{"compound": "LiRhGeO4", "space_group": "Imma", "method": "r²SCAN", "elastic constant (C11) [GPa]": 290, "elastic constant (C12) [GPa]": 74.4, "elastic constant (C13) [GPa]": 96.0, "elastic constant (C22) [GPa]": 226, "elastic constant (C23) [GPa]": 118, "elastic constant (C33) [GPa]": 238}
{"compound": "triclinic Gd3CuO6", "space_group": "P-1", "method": "r²SCAN", "elastic constant (C24) [GPa]": 8.6, "elastic constant (C25) [GPa]": -6.1, "elastic constant (C26) [GPa]": 6.0, "elastic constant (C34) [GPa]": -7.6, "elastic constant (C35) [GPa]": -23.7, "elastic constant (C36) [GPa]": 6.3}
{"compound": "orthorhombic TaNb12Sb3", "space_group": "Pmmm", "method": "r²SCAN", "elastic constant (C44) [GPa]": 77.2, "elastic constant (C55) [GPa]": 72.0, "elastic constant (C66) [GPa]": 78.2}
{"compound": "Ti3FeRu4", "space_group": "P4/mmm", "method": "r²SCAN", "elastic constant (C11) [GPa]": 421, "elastic constant (C12) [GPa]": 138, "elastic constant (C13) [GPa]": 130, "elastic constant (C33) [GPa]": 420, "elastic constant (C44) [GPa]": 95.4, "elastic constant (C66) [GPa]": 105}
{"compound": "hexagonal InZr4N3", "space_group": "P63/mmc", "method": "r²SCAN", "elastic constant (C11) [GPa]": 339, "elastic constant (C12) [GPa]": 105, "elastic constant (C13) [GPa]": 118, "elastic constant (C33) [GPa]": 297, "elastic constant (C44) [GPa]": 120}
{"compound": "orthorhombic MgZr3C", "space_group": "Cmcm", "method": "r²SCAN", "elastic constant (C44) [GPa]": 75.3, "elastic constant (C55) [GPa]": 65.7, "elastic constant (C66) [GPa]": 36.1}
{"compound": "rhombohedral In2HfI6", "space_group": "R-3", "method": "r2SCAN+rVV10", "elastic constant (C15) [GPa]": 1.9}
{"compound": "Ag3GeF7", "space_group": "Cm", "method": "r²SCAN", "elastic constant (C46) [GPa]": -4.6}
{"compound": "triclinic NaTm(SeO4)2", "space_group": "P-1", "method": "r²SCAN", "elastic constant (C45) [GPa]": 4.8, "elastic constant (C46) [GPa]": 2.0, "elastic constant (C56) [GPa]": -0.7}
{"compound": "orthorhombic ScZrGa4", "space_group": "Imm2", "method": "r²SCAN", "elastic constant (C44) [GPa]": 74.1, "elastic constant (C55) [GPa]": 54.6, "elastic constant (C66) [GPa]": 89.5}
{"compound": "cubic Co7NiSi16", "space_group": "Fm-3m", "method": "r²SCAN", "elastic constant (C11) [GPa]": 268, "elastic constant (C12) [GPa]": 161, "elastic constant (C44) [GPa]": 108}
{"compound": "YCuGe2", "space_group": "P21/m", "method": "r²SCAN", "elastic constant (C46) [GPa]": 16.3}
{"compound": "Pd3B", "space_group": "P6322", "method": "r²SCAN", "elastic constant (C11) [GPa]": 247, "elastic constant (C12) [GPa]": 161, "elastic constant (C13) [GPa]": 152, "elastic constant (C33) [GPa]": 238, "elastic constant (C44) [GPa]": 57.7}
{"compound": "orthorhombic Y2IrPtGa4", "space_group": "Amm2", "method": "r²SCAN", "elastic constant (C44) [GPa]": 39.1, "elastic constant (C55) [GPa]": 60.2, "elastic constant (C66) [GPa]": 84.8}
{"compound": "monoclinic La2Y3Au2", "space_group": "C2/m", "method": "r²SCAN", "elastic constant (C44) [GPa]": 24.8, "elastic constant (C55) [GPa]": 19.9, "elastic constant (C66) [GPa]": 22.8, "elastic constant (C15) [GPa]": -0.5, "elastic constant (C25) [GPa]": 2.4, "elastic constant (C35) [GPa]": 3.6}
{"compound": "orthorhombic BaCu4As2", "space_group": "Cmmm", "method": "r²SCAN", "elastic constant (C11) [GPa]": 139, "elastic constant (C12) [GPa]": 60.7, "elastic constant (C13) [GPa]": 20.1, "elastic constant (C22) [GPa]": 88.4, "elastic constant (C23) [GPa]": 48.7, "elastic constant (C33) [GPa]": 138}